Simulation summary

r²SCAN+rVV10 gives Ba2OBr2 (Ibam) a B/G of 3.01, a speed of sound (longitudinal) of 3.10 km/s, a shear-wave speed c$_{s}$ of 1.49 km/s, an average sound velocity of 1.67 km/s, a T$_{D}$ of 158 K and a minimum lattice thermal conductivity of 0.34 W/(m·K).
r²SCAN gives UReC$_{2}$ (Pnma) (remark: metallic, and in good metals electrons carry most of the heat) a B/G of 1.92, a speed of sound (longitudinal) of 5.59 km/s, a shear-wave speed c$_{s}$ of 3.10 km/s, an average sound velocity of 3.45 km/s, a T$_{D}$ of 445 K and a minimum lattice thermal conductivity of 1.2 W/(m·K).
r²SCAN predicts that CaPd$_{2}$Al$_{5}$ (Immm) (remark: metallic, and in good metals electrons carry most of the heat) has a B/G of 2.04, a speed of sound (longitudinal) of 5.78 km/s, a shear-wave speed c$_{s}$ of 3.15 km/s, an average sound velocity of 3.51 km/s, a T$_{D}$ of 397 K and a minimum lattice thermal conductivity of 0.97 W/(m·K).
r²SCAN+rVV10 gives Cs2Y2PuS6 (C2/m) a B/G of 1.80, a speed of sound (longitudinal) of 3.89 km/s, a shear-wave speed c$_{s}$ of 2.20 km/s, an average sound velocity of 2.44 km/s, a T$_{D}$ of 232 K and a minimum lattice thermal conductivity of 0.47 W/(m·K).
r²SCAN predicts that Ta$_{3}$O$_{2}$ (Aem2) (remark: metallic, and in good metals electrons carry most of the heat) has a B/G of 2.08, a speed of sound (longitudinal) of 4.99 km/s, a shear-wave speed c$_{s}$ of 2.70 km/s, an average sound velocity of 3.01 km/s, a T$_{D}$ of 370 K and a minimum lattice thermal conductivity of 0.98 W/(m·K).
r²SCAN predicts that silver hexaselenohypodiphosphate (P2$_{1}$2$_{1}$2$_{1}$) has a B/G of 2.45, a speed of sound (longitudinal) of 3.00 km/s, a shear-wave speed c$_{s}$ of 1.54 km/s, an average sound velocity of 1.73 km/s, a T$_{D}$ of 180 K and a minimum lattice thermal conductivity of 0.42 W/(m·K).
r²SCAN gives LaYMn$_{2}$Si$_{4}$ (Pm) (remark: metallic, and in good metals electrons carry most of the heat) a B/G of 1.39, a speed of sound (longitudinal) of 5.92 km/s, a shear-wave speed c$_{s}$ of 3.59 km/s, an average sound velocity of 3.96 km/s, a T$_{D}$ of 446 K and a minimum lattice thermal conductivity of 1.0 W/(m·K).
r²SCAN+rVV10 predicts that NaPrTe2 (Fd-3m) has a B/G of 1.62, a speed of sound (longitudinal) of 3.37 km/s, a shear-wave speed c$_{s}$ of 1.96 km/s, an average sound velocity of 2.18 km/s, a T$_{D}$ of 202 K and a minimum lattice thermal conductivity of 0.39 W/(m·K).
r²SCAN gives Y$_{4}$Ni$_{2}$AlGe$_{4}$ (C2/m) (remark: metallic, and in good metals electrons carry most of the heat) a B/G of 1.54, a speed of sound (longitudinal) of 5.43 km/s, a shear-wave speed c$_{s}$ of 3.20 km/s, an average sound velocity of 3.55 km/s, a T$_{D}$ of 394 K and a minimum lattice thermal conductivity of 0.92 W/(m·K).
r²SCAN+U gives Mg$_{14}$NiVO$_{16}$ (P4/mmm) a B/G of 1.30, a speed of sound (longitudinal) of 9.40 km/s, a shear-wave speed c$_{s}$ of 5.80 km/s, an average sound velocity of 6.40 km/s, a T$_{D}$ of 904 K and a minimum lattice thermal conductivity of 2.6 W/(m·K).
r²SCAN gives Pt$_{5}$Sn$_{2}$ (P4/mmm) (remark: metallic, and in good metals electrons carry most of the heat) a B/G of 2.95, a speed of sound (longitudinal) of 4.13 km/s, a shear-wave speed c$_{s}$ of 2.00 km/s, an average sound velocity of 2.24 km/s, a T$_{D}$ of 257 K and a minimum lattice thermal conductivity of 0.67 W/(m·K).
r²SCAN gives SrGeO$_{2}$S (Cmcm) a B/G of 2.17, a speed of sound (longitudinal) of 4.97 km/s, a shear-wave speed c$_{s}$ of 2.66 km/s, an average sound velocity of 2.97 km/s, a T$_{D}$ of 338 K and a minimum lattice thermal conductivity of 0.84 W/(m·K).